We ran PET-MAD-S 1.6+D3(BJ) (machine-learned potential) on In1 P1 (space group R-3m) and found that its volume of the unit cell (hexagonal axes) is 304.7 Å³ and its number of atoms in the cell is 12. When Y5Ir3 (space group P63/mcm) is calculated with r²SCAN, the volume of the unit cell is 373.9 Å³ and the number of atoms in the cell is 16. When InB5PSb5 (space group P3m1) is calculated with r²SCAN, the volume of the unit cell is 238.0 Å³ and the number of atoms in the cell is 12. When Ag1 Hf1 Ni1 (space group I4mm) is calculated with r²SCAN, the volume of the unit cell is 96.96 Å³ and the number of formula units Z is 2. We ran HISS+SOC on Na1 Nb1 O2 (space group P-6m2) and found that its volume of the unit cell is 43.78 Å³, its number of formula units Z is 1 and its volume per atom is 10.95 Å³. When half-Heusler HfPtGe is calculated with LDA, the volume of the unit cell is 222.3 Å³, the number of atoms in the cell is 12 and the volume per atom is 18.53 Å³. When stishovite (SiO2) (space group P42/mnm) is calculated with GGA-PBEsol, the volume of the unit cell is 47.73 Å³ and the number of formula units Z is 2. When NaScS2 (space group R-3m) is calculated with r²SCAN, the volume of the unit cell (hexagonal axes, 12 atoms) is 241.2 Å³. We ran r2SCAN+rVV10 on Cl48 Gd1 Na1 Pb6 Th8 (space group P-3) and found that its volume of the unit cell (64 atoms) is 1964 Å³. We ran MACE-MPA-0 (machine-learned potential) on Al1 O4 Os1 (space group P2_1/c) and found that its volume of the unit cell (Z = 2) is 119.5 Å³. We ran r²SCAN on ordered Hg0.5Cd0.5S0.75Te0.25 (space group P4mm) and found that its volume of the unit cell (8 atoms) is 192.6 Å³. We ran r²SCAN on Bi2 Te1 (space group P-3m1) and found that its volume of the unit cell (Z = 1) is 101.9 Å³. When Mn1 O8 Tc3 (space group P2) is calculated with r²SCAN, the volume of the unit cell is 125.0 Å³ and the number of formula units Z is 1. We ran r2SCAN+rVV10 on H2 K1 N1 (space group P2_1/m) and found that its volume of the unit cell (8 atoms) is 101.4 Å³. When Au1 Ba3 Pd2 Sr1 (space group R3m) is calculated with GGA-PBEsol, the volume of the unit cell (hexagonal axes) is 668.5 Å³, the number of formula units Z is 3 and the volume per atom is 31.83 Å³. We ran r2SCAN+D4 on Hf2SnC MAX phase (space group P63/mmc) and found that its volume of the unit cell (Z = 2) is 137.7 Å³.